Calculated properties

When CdCaB$_2$O$_5$ (P2$_1$/c) is calculated with r2SCANh, the calculated least direct gap is 4.76 eV, the density is 4.01 g/cm³ and the energy above competing phases is 6 meV/atom.
We ran r²SCAN on InIrTh (Pnma) and found that its formation energy is -0.86 eV per atom.
In experiments on C (P63/mmc), a = 2.456, c = 6.706 Å (graphite) and the density is 3.51 g/cm³ (hexagonal diamond, theoretical density). We ran rev-vdW-DF2 on graphite (carbon) (P6$_3$/mmc) and found that its lattice constant a is 2.468 Å, its lattice constant c is 6.619 Å, its density is 2.284 g/cm³, its mean distance to the nearest neighbour is 1.425 Å, its shortest distance from C to its first shell of neighbours is 1.425 Å and its longest distance from C to its first shell of neighbours is 1.425 Å.
We ran r2SCAN+U fit to orders, Monte Carlo on MnFe$_2$O$_6$H$_3$ (Pmn2$_1$) (transition: Néel) and found that its Néel temperature by the fit to orders is 331 K.
In the lab, unstrained ZnS (zincblende, F-43m) shows a band gap of 3.54 eV (300 K, direct). We ran HSE06@PBE on sphalerite (zinc sulphide) (+1.5% strain applied along the [111] axis) and found that its calculated band gap is 3.33 eV.
Measurements on CdTe (F-43m) find a band gap of 1.45 eV (298 K). We ran GW (G0W0 from r2SCAN) on zinc-blende CdTe (F-43m) and found that its calculated band gap is 1.75 eV.
When CdCuCsSe$_2$ (I-4m2) is calculated with r²SCAN, the density is 5.66 g/cm³, the energy above competing phases is 46 meV/atom and the cohesive energy is 2.95 eV/atom.
When NiMo$_3$ (Pm-3m) is calculated with r²SCAN, the lowest optical phonon at the zone centre (negative if imaginary) is 185.7 cm⁻¹, the electron-phonon coupling constant λ is 0.599 and the electrons' mean free path at 300 K is 5.474 nm.